Calculated properties

amorphous Ni₀.₆₃Si₀.₂₈Cu₀.₀₉
functional: r2SCAN
remark: a learned potential made the glass
ρ: 7.639 g cm⁻³
average coordination number: 11.983
mean bond length ⟨d⟩: 2.478 angstrom
formation energy per atom (E_form): -0.332 eV/atom

stranskiite (As₂CuO₈Zn₂)
functional: r2SCAN+U
mass density: 5.03 g cm⁻³
energy relative to competing phases: -16 meV/atom
experimental value: density 5.1 g/cm³ (stranskiite, single crystal, from X-ray cell)

F₆HfIn₂ (P3̄m1, #164)
functional: r2SCAN+rVV10
mass density: 4.80 g cm⁻³

Ir₂O₇Ru (P4₂/mnm, #136)
functional: r2SCAN+rVV10
mass density: 9.10 g cm⁻³
energy relative to competing phases: 49 meV/atom
E_coh: 5.11 eV/atom
DOS(EF): 0.54 per eV per atom

amorphous Fe50Ni26B24
functional: r2SCAN
remark: a learned potential made the glass
ρ: 7.581 g cm⁻³
average coordination number: 12
mean bond length ⟨d⟩: 2.420 angstrom
formation energy per atom (E_form): -0.026 eV/atom

Al₆N₅Sb (R3, #146)
functional: HSE06
mass density: 3.898 g cm⁻³
average nearest-neighbor distance: 1.964 angstrom
lattice parameter a: 5.724 angstrom
lattice parameter c: 15.93 angstrom
average of the 4 shortest interatomic distances from the Sb site: 2.456 angstrom

amorphous S₀.₈₂In₀.₁₁Sn₀.₀₇
functional: r2SCAN+rVV10
remark: a learned potential made the glass
ρ: 3.06 g cm⁻³

BaRhAs (P63/mmc)
functional: r2SCAN+rVV10
mass density: 6.98 g cm⁻³
energy relative to competing phases: 138 meV/atom
E_coh: 4.59 eV/atom
DOS(EF): 1.05 per eV per atom